Calculated properties

CsLiSnS2 (C2/m, no. 12) by r²SCAN+rVV10 => electron band mass 0.46 m₀
Ba4Mn3O7(BO3) (Amm2, no. 38) by r²SCAN+U => electron band mass 0.69 m₀
C10H23NOZn (P-1, no. 2) by r²SCAN+rVV10 => electron band mass 1.20 m₀
IrAsTe (Pca21, no. 29), under uniaxial strain of -0.75% in the [010] direction by mBJ => electron band mass 0.82 m₀
Na3Co2SbO6 (C2/m, no. 12) by r²SCAN+U => electron band mass 0.47 m₀
CsLiGd2S4 (Cmcm) by r²SCAN+rVV10 => electron band mass 0.69 m₀
Zr3Pd4Bi2Sb2 (I-42m, no. 121) by r2SCAN => electron band mass 0.36 m₀
InAl4N5 (R-3m, no. 166) by mTASK => electron band mass 0.45 m₀
Na3Cr2P3S12 (P21/c) by r2SCAN => electron band mass 13.00 m₀
Cs3Sn2(SO4)2Cl3 (C2/m, no. 12) by r2SCAN => electron band mass 1.60 m₀
Lu4Cu4O4SSe3 (P4mm, no. 99) by r2SCAN => electron band mass 0.24 m₀
BiMg2O2(PO4) (Pnma, no. 62) by r2SCAN => electron band mass 0.95 m₀
C2H2N6 (P21/c, no. 14) by r²SCAN+rVV10 => electron band mass 6.00 m₀
Li2Mg2TlGaO6 (C2, no. 5) by TASK => electron band mass 0.41 m₀
BaS2 (C2/c) by r²SCAN+rVV10 => electron band mass 0.50 m₀
Y2MnO2Se2 (C2/m, no. 12) by r2SCAN => electron band mass 1.30 m₀